Computed values

At the DFT (LDA) level, neutral Cd_Pb in tetragonal PbCdPF in P4/nmm, tetragonal (32-atom cell, μ_i = μ_i(pure element)) (remark: doubtful: it includes the strain energy of another functional's geometry) shows a defect formation enthalpy ΔH_f of 1.04 eV. According to r2SCAN+rVV10, neutral V_S in monoclinic HfGeS4 in P2/m, monoclinic (S-rich limit) has a defect formation enthalpy ΔH_f of 1.73 eV. According to DFT (PBE), neutral V_Ga in trigonal GaAlN2 in P3m1, trigonal (36-atom cell, μ_i = μ_i(pure element)) (remark: doubtful: it includes the strain energy of another functional's geometry) has a defect formation enthalpy ΔH_f of 7.54 eV. At the DFT (PBEsol) level, a neutral Ga-on-B antisite (site 2 of 5) in Lu2AlGaB8 in Amm2 (24-atom cell, from the pure elements) shows a defect formation enthalpy ΔH_f of 3.88 eV. According to PET-OMat-S (machine-learned potential), a neutral Sc vacancy (site 2 of 2) in Sc3Al2N5 in R-3m (40-atom cell, from the pure elements) has a defect formation enthalpy ΔH_f of 8.88 eV. At the r2SCAN+D3(BJ) level, neutral Mg_Zn in trigonal Mg2ZnO3 in P-3m1, trigonal (48-atom cell, μ_i = μ_i(pure element)) (remark: doubtful: it includes the strain energy of another functional's geometry) shows a defect formation enthalpy ΔH_f of -2.98 eV. According to r2SCAN+D3(BJ), a neutral P-on-As antisite (next to 4 Al) in InAl2As2P in P3m1 (54-atom cell, from the pure elements) (remark: doubtful: it includes the strain energy of another functional's geometry) has a defect formation enthalpy ΔH_f of -0.12 eV. According to RPBE, neutral C_Si in wurtzite SiC (-0.75% biaxial (0001) strain, 36-atom supercell, C-rich conditions) (remark: doubtful: it includes the strain energy of another functional's geometry) has a defect formation enthalpy ΔH_f of 2.63 eV. At the r2SCAN+U level, neutral Vac_O in tetragonal CrVO5 in P4/n, tetragonal (O-rich limit) shows a defect formation enthalpy ΔH_f of 1.53 eV. According to PW91, neutral V_C in hexagonal ZrWAlC in P-6m2, hexagonal (32-atom cell, μ_i = μ_i(pure element)) (remark: doubtful: it includes the strain energy of another functional's geometry) has a defect formation enthalpy ΔH_f of 2.04 eV. At the MACE-MPA-0 (machine-learned potential) level, neutral V_N (next to 1 Mg and 3 Sn) in trigonal MgSnN2 in P3m1, trigonal ((0001) biaxial strain ε = -2%, 36-atom cell, relative to the pure elements) shows a defect formation enthalpy ΔH_f of 1.32 eV. According to DFT (PBE), a neutral Si vacancy (site 7 of 15) in GeSi15 in Cm (48-atom cell, Si-rich) (remark: doubtful: it includes the strain energy of another functional's geometry) has a defect formation enthalpy ΔH_f of 2.72 eV.